DFT results

According to SevenNet-0 (machine-learned potential), ordered Pd3AuMg1.5Cd0.5 [I4mm] (lattice parameters set to Pd6Au2Zn3Cd values) (remark: doubtful: it relaxed to a cell whose proportions differ from the given one's by over 8%; without LO-TO splitting) has a highest optical phonon frequency at Γ of 280 cm-1.

At the r2SCAN+rVV10 level, CuGeS3 [P21/m] (remark: without LO-TO splitting) shows a highest optical phonon frequency at Γ of 450 cm-1.